Computed values

* orthorhombic InNOZn (space group #29): r2SCAN heat capacity at 50 K and constant volume 17.2 J/(mol K), heat capacity at 100 K and constant volume 37.6 J/(mol K), heat capacity at 200 K and constant volume 64.4 J/(mol K), heat capacity at 298 K and constant volume 79.2 J/(mol K), heat capacity at 600 K and constant volume 93.6 J/(mol K), heat capacity at 1000 K and constant volume 97.6 J/(mol K)
* PtS2 (space group Fd-3m): r2SCAN heat capacity at 50 K and constant volume 12.0 J/(mol K), heat capacity at 100 K and constant volume 30.9 J/(mol K), heat capacity at 200 K and constant volume 56.4 J/(mol K), heat capacity at 298 K and constant volume 65.4 J/(mol K), heat capacity at 600 K and constant volume 72.3 J/(mol K), heat capacity at 1000 K and constant volume 73.8 J/(mol K) [experiment: PtS2 (P-3m1): heat capacity 65.9 J/(mol K) (298.15 K)]
* trigonal potassium manganese iridium oxide (KMnIrO6) (space group #149): r2SCAN E_above_hull 75 meV atom⁻¹, cohesive energy 4.44 eV/atom, total density of states (TDOS) at EF 0.23 per eV per atom, γ_bare 4.95 mJ/(mol K²), calculated density 4.84 g/cm3, spin-orbit-corrected formation energy per atom -1.311 eV/atom
* V3Mo2Fe (space group P4/mmm): r2SCAN E_above_hull 27 meV atom⁻¹, cohesive energy 5.09 eV/atom, total density of states (TDOS) at EF 0.48 per eV per atom, γ_bare 6.84 mJ/(mol K²), calculated density 8.02 g/cm3
* Sc6GaSi2 (space group Immm): r2SCAN E_above_hull 36 meV atom⁻¹, cohesive energy 4.66 eV/atom, total density of states (TDOS) at EF 0.59 per eV per atom, γ_bare 12.51 mJ/(mol K²), calculated density 3.56 g/cm3
* tetragonal intermetallic La3Ru2Pd (space group #123): r2SCAN E_above_hull 107 meV atom⁻¹, cohesive energy 5.08 eV/atom, total density of states (TDOS) at EF 0.40 per eV per atom, γ_bare 5.64 mJ/(mol K²), calculated density 8.71 g/cm3
* tetragonal intermetallic YAu2Ga2 (space group #139): r2SCAN E_above_hull 29 meV atom⁻¹, cohesive energy 3.97 eV/atom, total density of states (TDOS) at EF 0.41 per eV per atom, γ_bare 4.85 mJ/(mol K²), calculated density 10.56 g/cm3, spin-orbit-corrected formation energy per atom -0.655 eV/atom
* Ta2Pt9Cu (space group P4/mmm): r2SCAN E_above_hull 7 meV atom⁻¹, cohesive energy 6.50 eV/atom, total density of states (TDOS) at EF 0.44 per eV per atom, γ_bare 12.4 mJ/(mol K²), calculated density 19.79 g/cm3, spin-orbit-corrected formation energy per atom -0.570 eV/atom
* tetragonal LaOPPt (space group #129): r2SCAN E_above_hull 73 meV atom⁻¹, cohesive energy 6.06 eV/atom, total density of states (TDOS) at EF 0.32 per eV per atom, γ_bare 3.00 mJ/(mol K²), calculated density 8.74 g/cm3, spin-orbit-corrected formation energy per atom -2.087 eV/atom
* amorphous Sn-In-Zn-O (cation ratio Sn:In:Zn = 57:35:8): r2SCAN+rVV10 (remark: a learned potential made the glass) S_vib(300 K) 2.53 k_B per atom, zero-point vibrational energy 65.2 meV atom⁻¹
* hexagonal N3SiY4 (space group #194): r2SCAN E_above_hull 115 meV atom⁻¹, cohesive energy 6.02 eV/atom, total density of states (TDOS) at EF 0.14 per eV per atom, γ_bare 2.64 mJ/(mol K²), calculated density 5.27 g/cm3
* orthorhombic intermetallic La2CoCuAu (space group #63): r2SCAN E_above_hull 83 meV atom⁻¹, cohesive energy 4.33 eV/atom, total density of states (TDOS) at EF 0.81 per eV per atom, γ_bare 9.60 mJ/(mol K²), calculated density 8.20 g/cm3, spin-orbit-corrected formation energy per atom -0.360 eV/atom
* ScNiCuIn (space group F-43m): r2SCAN E_above_hull 37 meV atom⁻¹, cohesive energy 4.13 eV/atom, total density of states (TDOS) at EF 0.57 per eV per atom, γ_bare 5.36 mJ/(mol K²), calculated density 7.51 g/cm3
* orthorhombic scandium cobalt iron germanide (ScCoFeGe2) (space group #22): PBEsol+DMFT Sommerfeld constant 8.035 mJ/(mol K²)
* trigonal iron cobalt germanide (Fe2Co3Ge) (space group #164): r2SCAN E_above_hull 5 meV atom⁻¹, cohesive energy 4.77 eV/atom, total density of states (TDOS) at EF 0.17 per eV per atom, γ_bare 2.40 mJ/(mol K²), calculated density 8.62 g/cm3
* monoclinic BF5Ni (space group #15): r2SCAN+U heat capacity at 50 K and constant volume 28.7 J/(mol K), heat capacity at 100 K and constant volume 61.6 J/(mol K), heat capacity at 200 K and constant volume 102.2 J/(mol K), heat capacity at 298 K and constant volume 124.6 J/(mol K), heat capacity at 600 K and constant volume 155.4 J/(mol K), heat capacity at 1000 K and constant volume 166.6 J/(mol K)
* HfW2Fe9 (space group R-3m): r2SCAN E_above_hull 139 meV atom⁻¹, cohesive energy 5.28 eV/atom, total density of states (TDOS) at EF 0.57 per eV per atom, γ_bare 16.0 mJ/(mol K²), calculated density 11.06 g/cm3, spin-orbit-corrected formation energy per atom 0.075 eV/atom
* orthorhombic intermetallic LaAgSn2 (space group #63): r2SCAN E_above_hull 51 meV atom⁻¹, cohesive energy 3.86 eV/atom, total density of states (TDOS) at EF 0.33 per eV per atom, γ_bare 3.16 mJ/(mol K²), calculated density 7.52 g/cm3, spin-orbit-corrected formation energy per atom -0.534 eV/atom
* tetragonal Ba4In2S5Se2 (space group #127): r2SCAN+rVV10 phonon entropy at 50 K 77 J/(mol K), phonon entropy at 100 K 203 J/(mol K), phonon entropy at 200 K 385 J/(mol K), phonon entropy at 298 K 504 J/(mol K), phonon entropy at 600 K 725 J/(mol K), phonon entropy at 1000 K 889 J/(mol K)
* corundum-type Mg4O9Ta2 (space group #165), element: Mg: r2SCAN, harmonic r2SCAN ratio of the top to the bottom of the first phonon gap (1 if gapless) 1.22, r2SCAN-calculated energy of zero-point motion 72.7 meV atom⁻¹, lattice vibrational entropy (r2SCAN, T = 298 K) 246 J/(mol K), mean vibration frequency of magnesium atoms with the r²SCAN meta-GGA 322 cm-1, ⟨F⟩_Mg (r²SCAN) 163 N/m, 1D u_rms(Mg) at 0 K (r2SCAN) 0.0495 Å
* Au-doped Ag9In4 (Au on 7/36 Ag sites): r2SCAN volume change relative to the constituent elements -6.06 %, enthalpy of formation from the elements -0.1016 eV/atom, reaction energy for formation from competing phases 0.031 eV/atom
* orthorhombic intermetallic Sr2Ag3Zn (space group #69): r2SCAN E_above_hull 14 meV atom⁻¹, cohesive energy 2.55 eV/atom, total density of states (TDOS) at EF 0.50 per eV per atom, γ_bare 7.08 mJ/(mol K²), calculated density 5.92 g/cm3
* cubic cobalt osmium silicide (CoOs7Si8) (space group #221): a learned potential, harmonic, at constant volume, without any electrons' part, on a structure that the potential relaxed and DFT didn't harmonic vibrational heat capacity at T = 298 K using a machine-learning force field (MLFF) 354 J/(mol K)
* orthorhombic SbSe4Y (space group #31): PET-MAD, harmonic, at constant volume, on a structure that the potential relaxed and DFT didn't harmonic vibrational heat capacity at T = 298 K using a machine-learning force field (MLFF) 144.0 J/(mol K)